Calculated properties

According to r2SCAN + SOC, holes in BaNiO3-type barium zirconium selenide (remark: The undoped crystal's own electrons and holes change the coefficient by 10 μV/K or more up to 10¹⁹ per cm³ at 300 K, up to 10²⁰ at 600 K and up to 10²⁰ at 900 K, and the second set's often at heavier doping and lower temperature too. Those values hang on the gap, and on giving electrons and holes the same relaxation time. r2SCAN can close a real gap. HSE06 gives these bands a gap of 0.02 eV) has a (PF/τ)_max (300 K, abs(S) ≥ 100 μV/K) of 9.6 ×10¹⁰ W/(m K² s).
According to r2SCAN with HSE06 band edges, V_Sr in strontium indate (Pnma, orthorhombic) (Δμ at the growth limit of lowest defect ΔH_f) (remark: further charges may be stable) has a formation energy at the VBM for charge state +3 of 1.20 eV, a formation energy at the VBM for charge state +2 of 1.82 eV, a formation energy at the VBM for charge state 0 of 3.20 eV, a formation energy at the VBM for charge state -1 of 4.25 eV and a formation energy at the VBM for charge state -2 of 5.43 eV.
According to r²SCAN, PtCu₂Zn (I-4m2, tetragonal) has a principal EFG component V_zz at the Zn site of -1.90 ×10²¹ V/m², an EFG asymmetry parameter η at the Zn site of 0.00, a Zn quadrupolar coupling constant C_Q (absolute value) of 5.61 MHz and a frequency of the uppermost Zn NQR line of 1.68 MHz.
At the r²SCAN level, ScSbO₄ (P2₁/c, monoclinic) shows a u_rms(Sc) along a at 298 K of 0.067 Å, a root mean square displacement (RMSD) of Sc along the crystallographic b axis at 298 K of 0.072 Å, a r.m.s. amplitude of thermal vibration of Sc along the c-axis at T = 298 K of 0.068 Å, a u_rms(Sb) along a at 298 K of 0.051 Å, a root mean square displacement (RMSD) of Sb along the crystallographic b axis at 298 K of 0.052 Å and a r.m.s. amplitude of thermal vibration of Sb along the c-axis at T = 298 K of 0.050 Å.
At the r2SCAN+rVV10 level, Cs₄La₃SmSe₈ (R-3m, rhombohedral) shows a m_e* of 0.62 m_e.
According to r²SCAN, CeAu₂Cd (Fm-3m, cubic) has a Fermi-level density of states g(E_F) in the presence of SOC of 0.70 per eV per atom.
According to r²SCAN, CoIr5 (P-62m) has a magnetic moment per atom of 0.0 Bohr magnetons per atom.
According to r²SCAN, Ti5AuGa4 (P4/mmm) has a Ga 4p orbital occupancy per atom of 2.4 and a Ga 4p-band center vs. E_F (occupied states) of -3.23 eV.
According to r²SCAN, La₄GaGe₃ (Pmm2, orthorhombic) has a La 5d orbital occupancy per atom of 2.1, a La 5d-band center vs. E_F (occupied states) of -1.76 eV, a La 4f orbital occupancy per atom of 0.1, a La 4f-band center vs. E_F (occupied states) of -1.48 eV, a Ga 4s orbital occupancy per atom of 1.1 and a Ga 4s-band center vs. E_F (occupied states) of -5.95 eV.
At the PET-OMat-S (machine-learned potential) level, Ba₃SnO (Pm-3m, cubic) (constrained to the Sr₃SnO lattice) (remark: without LO-TO splitting) shows a highest Γ-point phonon frequency of 269 cm^-1.
According to HSE, Rb₂CeTbSe₄ (P2/m, monoclinic) (remark: 4f levels left out) has a theoretical smallest valence-to-conduction band separation at the same k-point of 2.82 eV.
According to r2SCAN+rVV10, Ba₂As₂Te₅ (P2₁, monoclinic) has an average Bader volume per Ba atom of 28.5 Å^3, an average Bader volume per As atom of 23.2 Å^3 and an average Bader volume per Te atom of 41.8 Å^3.
According to r²SCAN, Zr₆Si₂P (P-62m, hexagonal) has a DOS at the Fermi level of 0.26 per eV per atom.
At the r²SCAN level, Y5AgS8 (I-4) shows a B/G of 2.61, a longitudinal sound velocity v_L of 4.68 km/s, a S-wave velocity V_S of 2.36 km/s, an average sound velocity of 2.65 km/s, a θ_Debye of 286 K and a κ_L,min of 0.69 W/mK.
At the r²SCAN level, Hg₄SiS₆ (Cc, monoclinic) shows a mean atoms-in-molecules (AIM) charge on Hg of 0.63 e, a mean atoms-in-molecules (AIM) charge on Si of 2.70 e and a mean atoms-in-molecules (AIM) charge on S of -0.87 e.
At the r2SCAN+rVV10 level, NiHfSe₄ (P-1, triclinic) shows a theoretical smallest valence-to-conduction band separation at the same k-point of 0.25 eV.
At the r2SCAN+U+rVV10 level, CsCd₂MnBr₈ (P-1, triclinic) shows a principal EFG component V_zz at the Cs site of 6.69 ×10²¹ V/m², an EFG asymmetry parameter η at the Cs site of 0.48, a Cs quadrupolar coupling constant C_Q (absolute value) of 0.555 MHz, a frequency of the uppermost Cs NQR line of 0.116 MHz, a principal EFG component V_zz at the Cd site of -5.81 ×10²¹ V/m² and an EFG asymmetry parameter η at the Cd site of 0.46.
At the r²SCAN level, ZrIn₂ (Cmmm, orthorhombic) shows a reflectivity (450 nm) of 54 %, a reflectivity (550 nm) of 55 %, a reflectivity (633 nm) of 54 % and a reflectivity (650 nm) of 53 %.
At the r²SCAN level, Ca₃YAs₃ (P2₁3, cubic) shows a vibrational contribution to the free energy at 50 K of 28 meV per atom, a vibrational contribution to the free energy at 100 K of 24 meV per atom, a vibrational contribution to the free energy at 200 K of 4 meV per atom, a vibrational contribution to the free energy at 298 K of -27 meV per atom, a vibrational contribution to the free energy at 600 K of -165 meV per atom and a vibrational contribution to the free energy at 1000 K of -408 meV per atom.
According to r²SCAN, La₈Cu₃O₁₆ (01-1) (P1, triclinic) (terminated by O over La and O and, on the other side, terminated by La over O and O) has a surface energy γ̄ (mean of top and bottom surfaces) of 0.95 J m⁻² and a mean tensile surface stress averaged over in-plane directions of -0.2 N/m.
At the r2SCAN with HSE06 band edges level, F_O in Sr₂ZnPdO₅ (Cmc2₁, orthorhombic) (Wyckoff position 4a (0, 0.36, 0.68)) shows a zero-phonon line (ZPL) for hole capture at q = 0 of 1.32 eV and a classical activation barrier to radiationless hole capture at a centre of charge 0 of 0.06 eV.
At the r²SCAN level, Er₂Ni₁₂P₇ (P-6, hexagonal) (remark: 4f levels left out) shows a theoretical bandgap of 0.0 eV.
According to r²SCAN, La3Cu2In4 (C2/m) has a shortest Cu–In distance of 2.72 Å, a shortest La–In distance of 3.18 Å and a shortest La–Cu distance of 3.23 Å.
At the PET-MAD-S 1.6 (machine-learned potential) level, ZnGa₄P₄S (R3m, rhombohedral) (remark: without LO-TO splitting) shows a highest Γ-point phonon frequency of 384 cm^-1.